First-principles data

At the r2SCAN level, Gd2CI [R-3m] shows a B0 of 66 GPa.

According to SevenNet-0 (machine-learned potential), fluorite-type AuAl2 has a B0 of 107 GPa.

At the r2SCAN level, BaSrRh4Ge4 [P4/mmm] (spin-restricted) shows a B0 of 77 GPa.

According to PBEsol, Li4BrCl3 [Pm-3m] has a B0 of 33 GPa.

At the PBE level, B2 LiHg shows a B0 of 32 GPa.

At the PET-OMAD-S (machine-learned potential) level, LiYS2 [R-3m] shows a B0 of 51 GPa.

Measurements on Sn (Fd-3m) at ambient pressure find a bulk modulus of 42.5 GPa (semiconducting form). According to PBEsol, alpha-Sn [Fd-3m] (at 2 GPa) has a B0 of 51 GPa.

According to PBE, Ca4Gd2Mg3 [I4/mmm] has a B0 of 24 GPa.

At the r2SCAN level, Ni4GaGe [Pmn21] shows a B0 of 191 GPa.

According to r2SCAN, Mg2Ti2NbN5 [I41/a] (spin-restricted) has a B0 of 244 GPa.

At the r2SCAN level, VRuPd2 [P4/mmm] shows a B0 of 199 GPa.

In experiments on ZnCu (Pm-3m), the bulk modulus is 116 GPa. According to r2SCAN, β-brass (ZnCu) [Pm-3m] has a B0 of 135 GPa.

According to r2SCAN, RuSeS [Pca21] has a B0 of 164 GPa.

At the PET-OMAD-S (machine-learned potential) level, Cd2ZnSe3 [I-4m2] shows a B0 of 55 GPa.

At the Stillinger-Weber (force field) level, Cd2ZnTe3 [C2] shows a B0 of 46 GPa.

At the PBEsol level, PbSiGe2 [P-4m2] shows a B0 of 56 GPa.